Simulation summary

Calculations on the (001) facet of Ti₃CO₃ (P2₁/m) with r2SCAN yield a surface energy of 0.8 J/m^2. Calculations on the (110) facet of BaGa₂O₄ (Pna2₁) with r2SCAN (remark: may be polar) yield a surface energy of 1.2 J/m^2. Calculations on the (001) facet of SrCaSi (Pnma) with r2SCAN yield a surface energy of 0.7 J/m^2. With r2SCAN, we obtain for the (10-11) surface of Ni2PtSi4 (R-3m) (no spin) a surface energy of 1.5 J/m^2. With r2SCAN, we obtain for the (102) facet of GdRuO₄ (P1̄) a surface energy of 1.1 J/m^2. With r2SCAN, we obtain for the (001) surface of Cs2NaCo(CN)6 (P21/c) (ending in N over half a plane of Cs and C) a surface energy of 0.2 J/m^2. Calculations on the (201) facet of YB₄ (P4/mbm) with r²SCAN+rVV10 yield a surface energy of 2.4 J/m^2.